Calculated properties

- tetragonal Ru₂AgZn₉ (P4/mmm): r²SCAN Fermi-level density of states 0.32 per eV per atom
- tetragonal SrMnRuAs₂ (I4̄m2): r²SCAN Fermi-level density of states 0.44 per eV per atom
- hexagonal Y₂Ni₃Cu (P6₃/mmc): r²SCAN Fermi-level density of states 0.47 per eV per atom
- tetragonal PdZnIn (I4/mmm): r²SCAN Fermi-level density of states 0.34 per eV per atom
- Sr3Pt2Ga9 (Immm): r²SCAN Fermi-level density of states 0.34 per eV per atom
- Mg4GaSn2 (I4/mmm): r²SCAN Fermi-level density of states 0.25 per eV per atom
- orthorhombic YbY₂Se₄ (Pnma): r²SCAN+rVV10 Fermi-level density of states 0.38 per eV per atom
- CaLa2Mg (Immm): r²SCAN Fermi-level density of states 0.88 per eV per atom